{"formula": "Sr2Ag3ZnGa4", "sg": "P-4m2, no. 115", "xc": "r2SCAN", "optical dielectric constant (real part, 633 nm)": -13, "imaginary part of the dielectric constant at a wavelength of 633 nm": 13}
{"formula": "zinc(II) sulfide (ZnS)", "sg": "P3m1, no. 156", "xc": "r2SCAN", "minimum zinc–sulfur bond distance d_min [angstrom]": 2.33}
{"formula": "YPtSn3", "sg": "Cmmm, no. 65", "xc": "r2SCAN", "average Bader volume per Y atom [Å^3]": 18.3, "average Bader volume per Pt atom [Å^3]": 26.7, "average Bader volume per Sn atom [Å^3]": 26.4}
{"formula": "Nb4GeC2", "sg": "Cmcm, no. 63", "xc": "r2SCAN", "calculated band gap Eg [eV]": 0.00}
{"formula": "rock-salt potassium bromide", "xc": "r2SCAN+rVV10", "net magnetic moment μ [Bohr magnetons per atom]": 0.00}
{"formula": "BiRuO4", "sg": "Pc, no. 7", "case": "at 600 K", "xc": "r2SCAN", "third-order anharmonic force in classically sampled thermal configurations as a percent of the harmonic force": 21, "100 × τ_4ph⁻¹/τ_total⁻¹ for heat-carrying modes": 14, "100 × κC/(κP + κC)": 40}
{"formula": "face-centered cubic zirconium", "xc": "r2SCAN", "bulk modulus B0 [GPa]": 90, "observed": "Zr (P63/mmc): bulk modulus = 94.9 GPa (298 K)"}
{"formula": "CaLa3Si8", "sg": "P-4m2", "xc": "r2SCAN", "reflectivity (450 nm) [%]": 46, "reflectivity (550 nm) [%]": 53, "reflectivity (633 nm) [%]": 57, "reflectivity (650 nm) [%]": 57}
{"formula": "LiLaMo2O8", "sg": "I-4", "xc": "r2SCAN shifted to the HSE06 gap", "absorption threshold for vertical transitions at α = 1 μm⁻¹ [eV]": 5.03, "calculated onset energy in excess of the band gap Eg [eV]": 0.05, "absorption threshold for vertical transitions at α = 10 μm⁻¹ [eV]": 5.30, "absorption coefficient at 589 nm from direct transitions [per μm]": 0.00, "ideal solar cell efficiency for a 0.5 μm thick absorber with direct absorption only [%]": 0.0}
{"formula": "La3Au3Bi4", "sg": "I-43d, no. 220", "case": "La_i", "xc": "r2SCAN+rVV10 with HSE06 band edges", "unpaired-electron count n_unp at a net charge of +4": 1, "unpaired-electron count n_unp at a net charge of +2": 1}
{"formula": "KScPuCl6", "sg": "P-31c, no. 163", "xc": "r2SCAN+rVV10", "effective density of states in the valence band at 300 K [per cm³]": 2e+21, "separation of the two highest valence bands in the VBM spin channel [eV]": 0.00}
{"formula": "MnSiB", "sg": "P2_1/m, no. 11", "case": "(101) facet", "xc": "r2SCAN", "specific surface energy [J m⁻²]": 2.25}
{"formula": "LaPdHgGa2", "sg": "I-4m2, no. 119", "xc": "r2SCAN", "E_form [eV atom⁻¹]": -0.65}
{"formula": "RbGaBP2O8(OH)", "sg": "P2_1/c, no. 14", "xc": "HSE06", "calculated min. direct gap [eV]": 6.92, "calculated E_gap with SO coupling [eV]": 6.90}
{"formula": "SrHgTe2", "sg": "I4/mcm, no. 140", "xc": "G₀W₀@r2SCAN (with r2SCAN's spin-orbit coupling added)", "calculated direct bandgap Eg,dir (G0W0 with SOC) [eV]": 1.40, "calculated energy difference between the lowest direct and fundamental quasiparticle gaps (G₀W₀ including spin–orbit coupling) [eV]": 0.14}
{"formula": "Mn3Sn2", "sg": "Pnma", "case": "dilute Ir solute", "xc": "r2SCAN", "remark": "it replaces Mn", "solution energy referenced to the solute chemical potential at saturation [eV]": 0.26, "relaxation volume ΔV_rel [Å³ per solute atom]": -0.4, "magnetic moment m of the solute [μB]": 0.3}